With CHGNet 0.3.0+D3(BJ) (machine-learned potential), we obtain for a nanosheet of rhombohedral antimony telluride (Sb$_{2}$Te$_{3}$) [R$\bar{3}$m] (1L nanosheet) a cleaving energy of 0.38 J m⁻².
Calculations on a sheet of Al2SeS [R3m] (4 layers) with PBE+D3(BJ) yield a cleaving energy of 0.29 J m⁻².
Calculations on a sheet of HfO2 [P-3m1] (1 layer) with LDA yield a cleaving energy of 0.10 J m⁻².
With LDA, we obtain for a sheet of GeSSe [P3m1] (3 layers) a cleaving energy of 0.20 J m⁻².
Calculations on a sheet of ZnCl2 [P42/nmc] (3 layers) with vdW-DF-cx yield a cleaving energy of 0.26 J m⁻².
Calculations on a nanosheet of monoclinic HfPt$_{3}$Se$_{8}$ [P2/m] (1L nanosheet) with PBE+D3(BJ) yield a cleaving energy of 0.49 J m⁻².
Calculations on a nanosheet of tetragonal WCrO$_{6}$ [P4/n] (2L) with rev-vdW-DF2 (remark: doubtful) yield a cleaving energy of 0.45 J m⁻².
With PBE+D3(BJ), we obtain for a nanosheet of monoclinic SnPtS$_{4}$ [C2/m] (2L) a cleaving energy of 0.37 J m⁻².